First-principles data

triclinic Zn3CdAl4As4O4 in P1, #1
functional: DFT (PBEsol)
bulk elastic modulus: 83 GPa

orthorhombic MgHfSe3 in Cmc21, #36
functional: r2SCAN+rVV10
remark: elastically unstable
mass density: 5.98 g/cm^3

tetragonal LaFeSiH in P4/nmm, #129, double counting: fixed, bands: pbesol, kelvin: 600
functional: PBEsol+DMFT at 600 K with a fixed double counting, paramagnetic
paramagnetic DMFT band gap: 0.0 eV
DMFT mass enhancement: 2.00
Sommerfeld coefficient γ per formula unit from DMFT: 16.2 mJ/(mol K²)
largest long-lived local moment along one axis in paramagnetic DMFT: 1.00 Bohr magnetons
max. local √⟨m_z²⟩ (DMFT): 1.98 Bohr magnetons
measured: LaFeSiH (ZrCuSiAs type, P4/nmm): band gap 0 eV (a metal, no gap)

trigonal AgSbTeO6 in P-31c, #163, holes
functional: HSE06 + SOC
thermoelectric power (TEP) at 900 K with doping of 1e+18 per cubic centimetre: 831 μV K⁻¹
thermoelectric power (TEP) at 900 K with doping of 1e+19 per cubic centimetre: 633 μV K⁻¹
thermoelectric power (TEP) at 900 K with doping of 1e+20 per cubic centimetre: 434 μV K⁻¹
thermoelectric power (TEP) at 900 K with doping of 1e+21 per cubic centimetre: 233 μV K⁻¹